Computed values

Formula	Symmetry	Theory	Result
In3Se2SF3	R32	optPBE-vdW	cell volume (hexagonal axes) 520.0 Å³; number of formula units Z 3
AgCu	P3m1	PET-OMAD-S (machine-learned potential)	cell volume (Z = 2) 56.78 Å³
RbCuMnN2	P-4m2	DFT (PBE)	cell volume 83.33 Å³; number of atoms in the cell 5
AgPSe	Pnma	PET-MAD-S 1.6 (machine-learned potential)	cell volume (12 atoms) 275.3 Å³
hexagonal Li2O2	P63/mmc	rev-vdW-DF2	cell volume (Z = 2) 65.04 Å³
ordered HgS0.875Se0.125	P3m1	DFT (PBEsol)	cell volume 415.2 Å³; number of atoms in the cell 16; volume per atom 25.95 Å³
Mg2Au3Ag3Hg	Cm	DFT (r2SCAN)	cell volume (Z = 2) 320.9 Å³; volume per atom 17.83 Å³
Ca5Ir3O12	P-62m	DFT (PBE)	cell volume 250.4 Å³; number of formula units Z 1